{"compound": "AuPaS5Sr2", "space_group": "Cmc2_1", "method": "r2SCAN+rVV10", "ΔEf [eV/atom]": -1.78}
{"compound": "As4HfNi4", "space_group": "I4/mmm", "method": "r2SCAN+rVV10", "ΔEf [eV/atom]": -0.21}
{"compound": "Ba4O10Sn3", "space_group": "I4/mmm", "system": "H interstitial defect", "method": "r2SCAN with HSE06 band edges", "trap level Et − Ev (+/0) [eV]": 3.11, "trap depth Ec − Et (+/0) [eV]": 0.01}
{"compound": "Cu2O7Sr4", "space_group": "P2_1/c", "system": "F-on-O substitution, reduced coordinates (0.31, 0.73, 0.19), position 4e", "method": "HSE06 hybrid DFT", "remark": "further charges may be stable", "trap level Et − Ev (+/0) [eV]": 0.86, "trap depth Ec − Et (+/0) [eV]": 1.31}
{"compound": "PtGeO4", "space_group": "C2/m", "method": "r2SCAN+rVV10", "√⟨u²⟩ per Cartesian component for Pt at 0 K [angstrom]": 0.026, "√⟨u²⟩ per Cartesian component for Ge at 0 K [angstrom]": 0.035, "√⟨u²⟩ per Cartesian component for O at 0 K [angstrom]": 0.049}
{"compound": "BaF7NaZr", "space_group": "Pnma", "method": "r2SCAN meta-GGA", "electric field gradient Vzz at Na [×10²¹ V/m²]": -0.28, "EFG asymmetry (Na)": 0.96, "Na quadrupolar coupling constant CQ (absolute value) [MHz]": 0.704, "highest zero-field quadrupole resonance frequency of the Na nuclei [MHz]": 0.402, "electric field gradient Vzz at Ba [×10²¹ V/m²]": -5.29, "EFG asymmetry (Ba)": 0.25}
{"compound": "AlNaTe2", "space_group": "Ibam", "system": "(010) facet", "method": "r2SCAN+rVV10", "E_surf [J/m2]": 0.27}
{"compound": "Y2Mo3O12", "space_group": "Pba2", "system": "(100) surface, ending in O (out of 4 O) over O, half a plane of Y2Mo2O2, 3 O (out of 4 O) and O", "method": "r2SCAN meta-GGA", "E_surf [J/m2]": 0.63}
{"compound": "tetragonal WB(001) contact to monoclinic AlNbO4(110)", "method": "r2SCAN+rVV10 with HSE06 band edges", "remark": "this method failed a lab check: a barrier's change between two metals on one substrate", "electron injection barrier [eV]": 1.28, "hole injection barrier [eV]": 3.83}
{"compound": "LaMg2Ga6", "space_group": "P6/mmm", "method": "r2SCAN meta-GGA", "average Bader volume per La atom [Å3]": 23.2, "average Bader volume per Mg atom [Å3]": 8.5, "average Bader volume per Ga atom [Å3]": 25.5}
{"compound": "ScZnGa4", "space_group": "Immm", "method": "r2SCAN meta-GGA", "PDOS(EF) of scandium 3d orbitals per eV per atom of Sc": 0.51, "PDOS(EF) of zinc 3d orbitals per eV per atom of Zn": 0.010, "PDOS(EF) of gallium 4s orbitals per eV per atom of Ga": 0.046, "PDOS(EF) of gallium 4p orbitals per eV per atom of Ga": 0.21}
{"compound": "GaLiMg", "space_group": "Pnma", "system": "(001) facet", "method": "r2SCAN meta-GGA", "E_surf [J/m2]": 0.55}
{"compound": "AgCuGa2", "space_group": "R3m", "method": "r2SCAN meta-GGA", "C_abs/V of a small sphere in water (400–700 nm) [μm²/μm³]": 9.6, "C_abs/V of a small sphere in water (700–1350 nm) [μm²/μm³]": 2.3}
{"compound": "Mn2NF", "space_group": "P4/nmm", "method": "r2SCAN meta-GGA", "calculated energy band gap [eV]": 0.00}
{"compound": "CH8N3O3P", "space_group": "P2_1", "method": "r2SCAN+rVV10", "stiffness coefficient c11 [GPa]": 14.8, "stiffness coefficient c12 [GPa]": 13.1, "stiffness coefficient c13 [GPa]": 12.8, "stiffness coefficient c22 [GPa]": 30.6, "stiffness coefficient c23 [GPa]": 23.5, "stiffness coefficient c33 [GPa]": 58.3}
{"compound": "InSr2Zn7", "space_group": "P-4m2", "method": "r2SCAN meta-GGA", "ε′(633 nm)": -11, "absorptive part ε2 of the complex permittivity for 633 nm light": 17}
{"compound": "Si4TaW", "space_group": "C2/m", "system": "Bi-on-Si substitution (next to 5 Si, 4 Ta and 1 W), 1 in every 24 substituted", "method": "r2SCAN meta-GGA", "energy of substitution [eV]": 3.47}
{"compound": "Cl5HgK2Na", "space_group": "Cmc2_1", "method": "r2SCAN+rVV10", "calculated minimum vertical band gap in the presence of SOC [eV]": 2.96}
{"compound": "Bi2O6SrZr", "space_group": "R3", "system": "at a pressure of 8 GPa", "method": "DFT (PBEsol)", "low-frequency dielectric constant": 27.9}
{"compound": "N6Ti5Zn", "space_group": "C2/m", "method": "r2SCAN meta-GGA", "minimum Ti–N interatomic distance [angstrom]": 2.10, "minimum Zn–N interatomic distance [angstrom]": 2.14}
{"compound": "Br4Ga2I4Pt", "space_group": "C2/m", "method": "r2SCAN+rVV10", "average Bader volume per Pt atom [Å3]": 23.6, "average Bader volume per Ga atom [Å3]": 14.0, "average Bader volume per I atom [Å3]": 42.3, "average Bader volume per Br atom [Å3]": 39.7}
{"compound": "Ba3Nb2MoO9", "space_group": "P-3m1", "method": "r2SCAN+U", "logarithmic derivative of the magnetic moment with respect to volume": 0.76, "bulk modulus −V(∂P/∂V) [GPa]": 171}
{"compound": "Ga3La2Pt4Zn", "space_group": "P-4m2", "system": "neutral antisite Pt on the La sublattice, 30-atom cell, μi = μi(pure element)", "method": "DFT (PBEsol)", "formation energy [eV]": 3.33}
{"compound": "AsCuS4Sn", "space_group": "Imma", "method": "r2SCAN meta-GGA", "energy above the convex hull [meV per atom]": 60, "cohesion energy [eV/atom]": 3.43, "density [g/cm3]": 4.52, "spin-orbit-corrected formation energy per atom [eV/atom]": -0.305}